Computed values

With r²SCAN+rVV10 shifted to the HSE06 gap, we obtain for Tl2ZnGeCl6 (No. 148) a refractive index for 589 nm light polarised normal to the c axis of 2.27 and a c-axis refractive index at 589 nm of 2.24. With r²SCAN+rVV10 shifted to the HSE06 gap, we obtain for Cs4Re6Se13 (No. 15) an index of refraction for b-polarized light (589 nm) of 3.09, a refractive index at 589 nm for light polarized along a of 3.12 and a refractive index at 589 nm normal to the ab plane of 3.24. Calculations on Sr2UO5 (P21/c) with r²SCAN shifted to the HSE06 gap + spin-orbit coupling yield an index of refraction at 589 nm along a principal axis tilted 7° from a of 1.89, an index of refraction for b-polarized light (589 nm) of 1.97 and a principal refractive index at 589 nm (axis nearly normal to the ab plane) of 1.98. Calculations on CaAu(SeO3)2 (No. 15) with r²SCAN shifted to the HSE06 gap yield an index of refraction at 589 nm along a principal axis tilted 22° from a of 1.85, a refractive index (589 nm, 24° from c) of 2.06 and an index of refraction for b-polarized light (589 nm) of 2.51. With r²SCAN+rVV10 shifted to the HSE06 gap, we obtain for C3H7N4Cl (No. 15) a refractive index (589 nm, 39° from c) of 1.59, an index of refraction for b-polarized light (589 nm) of 1.79 and an index of refraction at 589 nm along a principal axis tilted 47° from a of 1.82. With r²SCAN shifted to the HSE06 gap, we obtain for K3NaBe2F8 (No. 164) a refractive index for 589 nm light polarised normal to the c axis of 1.37 and a c-axis refractive index at 589 nm of 1.38. With r²SCAN shifted to the HSE06 gap + spin-orbit coupling, we obtain for Tl3I2Br (No. 71) a refractive index at 589 nm for light polarized along a of 2.70, an index of refraction for b-polarized light (589 nm) of 2.69 and a c-axis refractive index at 589 nm of 2.70. Calculations on C8H32N4O16P4 (P-1) with r²SCAN+rVV10 shifted to the HSE06 gap yield a refractive index (589 nm, 29° from c) of 1.54, a n (λ = 589 nm, E at 15° to b) of 1.55 and an index of refraction at 589 nm along a principal axis tilted 40° from a of 1.56. With r²SCAN+rVV10 shifted to the HSE06 gap, we obtain for CsNaTl2Br8 (I-4) a refractive index for 589 nm light polarised normal to the c axis of 2.08 and a c-axis refractive index at 589 nm of 2.03. Calculations on Al2O3 (No. 160) with r²SCAN shifted to the HSE06 gap yield a refractive index for 589 nm light polarised normal to the c axis of 1.74 and a c-axis refractive index at 589 nm of 1.69. Measurements on Al2O3 (corundum, R-3c) find a refractive index of 1.763 (single crystal, at 589 nm, along c, natural blue sapphire, Jiangsu). Measurements on Al2O3 (phase not stated) find a refractive index of 1.7866 (at 400 nm, in the basal plane, 298 K). With r²SCAN+rVV10 shifted to the HSE06 gap, we obtain for LuBi3O4Cl4 (No. 38) a refractive index at 589 nm for light polarized along a of 2.36, an index of refraction for b-polarized light (589 nm) of 2.37 and a c-axis refractive index at 589 nm of 2.22. With r²SCAN shifted to the HSE06 gap, we obtain for RaSbO2Cl (No. 63) a refractive index at 589 nm for light polarized along a of 1.98, an index of refraction for b-polarized light (589 nm) of 1.91 and a c-axis refractive index at 589 nm of 2.03. With r²SCAN+rVV10 shifted to the HSE06 gap, we obtain for C26H24N6O4 (No. 2) a n (λ = 589 nm, E at 33° to b) of 1.56, an index of refraction at 589 nm along a principal axis tilted 28° from a of 1.90 and a refractive index (589 nm, 35° from c) of 2.42. Calculations on Zn3BeO4 (No. 31) with r²SCAN shifted to the HSE06 gap yield a refractive index at 589 nm for light polarized along a of 1.90, an index of refraction for b-polarized light (589 nm) of 1.90 and a c-axis refractive index at 589 nm of 1.91. Calculations on RbPt(SO4)2 (No. 2) with r²SCAN shifted to the HSE06 gap yield an index of refraction at 589 nm along a principal axis tilted 27° from a of 2.53, a n (λ = 589 nm, E at 28° to b) of 1.89 and a refractive index (589 nm, 13° from c) of 2.47. Calculations on Sr2Ca(AsO4)2 (No. 166) with r²SCAN shifted to the HSE06 gap yield a refractive index for 589 nm light polarised normal to the c axis of 1.78 and a c-axis refractive index at 589 nm of 1.79. With r²SCAN shifted to the HSE06 gap, we obtain for PbSbO(PO4) (P-1) a refractive index (589 nm, 31° from c) of 2.01, a n (λ = 589 nm, E at 21° to b) of 2.04 and an index of refraction at 589 nm along a principal axis tilted 34° from a of 2.09. Calculations on Ag3TeSe3Cl (No. 160) with r²SCAN+rVV10 shifted to the HSE06 gap yield a refractive index for 589 nm light polarised normal to the c axis of 3.35 and a c-axis refractive index at 589 nm of 2.70. Calculations on Sr3In2As4 (No. 58) with r²SCAN+rVV10 shifted to the HSE06 gap yield a refractive index at 589 nm for light polarized along a of 3.32, an index of refraction for b-polarized light (589 nm) of 3.62 and a c-axis refractive index at 589 nm of 3.79. Calculations on orthorhombic CsPbCl3 (Pnma) with r²SCAN shifted to the HSE06 gap + spin-orbit coupling yield a refractive index at 589 nm for light polarized along a of 2.13, an index of refraction for b-polarized light (589 nm) of 2.16 and a c-axis refractive index at 589 nm of 2.12. Calculations on C2O2Cl4 (No. 14) with r²SCAN+rVV10 shifted to the HSE06 gap yield a refractive index (589 nm, 15° from c) of 1.64, an index of refraction for b-polarized light (589 nm) of 1.69 and an index of refraction at 589 nm along a principal axis tilted 38° from a of 1.73. Calculations on C4H12CoN2O6S2 (P21/c) with r²SCAN+rVV10 shifted to the HSE06 gap yield an index of refraction for b-polarized light (589 nm) of 1.58, an index of refraction at 589 nm along a principal axis tilted 28° from a of 1.60 and a refractive index (589 nm, 11° from c) of 1.61. Calculations on C13H11F6N4P (P21/m) with r²SCAN+rVV10 shifted to the HSE06 gap yield a refractive index (589 nm, 25° from c) of 1.50, an index of refraction at 589 nm along a principal axis tilted 11° from a of 1.82 and an index of refraction for b-polarized light (589 nm) of 1.97. With r²SCAN+rVV10 shifted to the HSE06 gap, we obtain for TlCaSeBr (No. 160) a refractive index for 589 nm light polarised normal to the c axis of 2.41 and a c-axis refractive index at 589 nm of 2.44. Calculations on VP2O4Cl7 (No. 2) with r²SCAN+rVV10 shifted to the HSE06 gap yield a n (λ = 589 nm, E at 48° to b) of 1.79, a principal refractive index at 589 nm (axis nearly normal to the ab plane) of 1.90 and an index of refraction at 589 nm along a principal axis tilted 32° from a of 1.93. With r²SCAN shifted to the HSE06 gap, we obtain for Nd5As4O12Cl3 (No. 13) a principal refractive index at 589 nm (axis close to the bc-plane normal) of 1.99, an index of refraction for b-polarized light (589 nm) of 2.03 and a refractive index (589 nm, 3° from c) of 2.04. With r²SCAN shifted to the HSE06 gap, we obtain for Pr3BiO6 (No. 148) a refractive index for 589 nm light polarised normal to the c axis of 2.17 and a c-axis refractive index at 589 nm of 2.15. With r²SCAN shifted to the HSE06 gap, we obtain for ScNbO4 (No. 88) a refractive index for 589 nm light polarised normal to the c axis of 2.31 and a c-axis refractive index at 589 nm of 2.17. With r²SCAN shifted to the HSE06 gap, we obtain for RbHgPd2F8 (P-1) a refractive index (589 nm, 8° from c) of 1.22, an index of refraction at 589 nm along a principal axis tilted 34° from a of 1.71 and a n (λ = 589 nm, E at 42° to b) of 1.89. With r²SCAN shifted to the HSE06 gap, we obtain for Rb2KPuF6 (C2/m) an index of refraction at 589 nm along a principal axis tilted 4° from a of 1.44, an index of refraction for b-polarized light (589 nm) of 1.45 and a principal refractive index at 589 nm (axis nearly normal to the ab plane) of 1.46. Calculations on Sn3(PO4)2 (No. 15) with r²SCAN shifted to the HSE06 gap yield an index of refraction for b-polarized light (589 nm) of 1.92, an index of refraction at 589 nm along a principal axis tilted 16° from a of 1.95 and a refractive index (589 nm, 45° from c) of 1.97. With r²SCAN+rVV10 shifted to the HSE06 gap, we obtain for CeS3 (No. 11) an index of refraction at 589 nm along a principal axis tilted 43° from a of 3.27, a refractive index (589 nm, 36° from c) of 3.31 and an index of refraction for b-polarized light (589 nm) of 3.89.